Simulation summary

According to DFT-PBE, tin monocarbide (SnC) [P6_3mc, No. 186] has a unit cell volume of 130.8 Å³, a number of formula units Z of 4 and a volume per atom of 16.35 Å³.
At the optB86b-vdW level, WRu2Ge [P4/mmm] shows a unit cell volume (4 atoms) of 56.84 Å³.